DFT results

formula  symmetry  theory  result
trigonal Rb6Te5Se  P31m  vdW-DF2  unit cell volume 592.5 Å³; number of formula units Z 1
tetragonal PbCdHg2Se4  I-42m  PBEsol  volume of the conventional unit cell (16 atoms) 497.3 Å³; volume per atom 31.08 Å³
trigonal WAsPSe2  P3m1  r2SCAN+rVV10  unit cell volume 109.9 Å³; number of atoms in the cell 5
monoclinic Ba5IrBr5  C2/m  r2SCAN+rVV10  unit cell volume 878.2 Å³; number of atoms in the cell 22
orthorhombic NaLaMn2O6  Pmma  r2SCAN+U  unit cell volume (Z = 2) 213.8 Å³
monoclinic IrCo2Ni2  C2/m  r²SCAN  unit cell volume (10 atoms) 115.5 Å³
monoclinic CoAgAs4  P21/c  PBE  unit cell volume (Z = 2) 216.9 Å³
monoclinic Y6Sb5Se  C2/m  r2SCAN+rVV10  unit-cell volume 686.2 Å³; number of atoms in the cell 24; volume per atom 28.59 Å³
hexagonal yttrium oxide  P6122  r²SCAN  unit cell volume (30 atoms) 613.8 Å³
orthorhombic Y2TaRu3  Cmmm  r²SCAN  conventional cell volume 435.8 Å³; number of formula units Z 4
hexagonal Rb2B3C13  P6/mmm  r²SCAN  volume of the unit cell (36 atoms) 513.4 Å³
hexagonal CaHgO2  P63/mmc  r2SCAN+D3(BJ)-ATM  unit cell volume 136.4 Å³; number of atoms in the cell 8
LiMg4In  Amm2  r²SCAN  unit cell volume (12 atoms) 259.9 Å³; volume per atom 21.66 Å³
rhombohedral LaAl2GaO6  R3  MACE-MPA-0 (machine-learned potential)  cell volume V (hexagonal axes) 321.1 Å³; number of formula units Z 3; volume per atom 10.70 Å³
orthorhombic CdZnSi4O10  Amm2  MACE-MPA-0 (machine-learned potential)  volume of the unit cell 333.4 Å³; number of formula units Z 2; volume per atom 10.42 Å³
cubic Au3As  Pm-3m  PBEsol  unit cell volume 114.6 Å³; number of formula units Z 1; volume per atom 28.64 Å³
NaCl-type gallium nitride  -  WC  unit-cell volume (Z = 4) 76.68 Å³
monoclinic CaCO2(SO4)  C2/c  r²SCAN  unit cell volume (Z = 4) 488.9 Å³
Y5NiIr4  P4/mmm  r²SCAN  cell volume V 197.8 Å³; number of atoms in the cell 10
orthorhombic La2Rh5B4  Fmmm  r²SCAN  unit-cell volume (44 atoms) 627.4 Å³; volume per atom 14.26 Å³
B4NAs3  Pmm2  LDA  volume of the unit cell 89.34 Å³; number of formula units Z 1
phase III potassium nitrate  -  PET-OMAD-S+D3(BJ) (machine-learned potential)  volume of the unit cell (hexagonal axes) 217.0 Å³; number of formula units Z 3
orthorhombic LaYTe3  Fddd  r2SCAN+rVV10  cell volume (80 atoms) 2981 Å³
trigonal Al4NP2Sb  P3m1  mBEEF  volume of the conventional unit cell (8 atoms) 156.5 Å³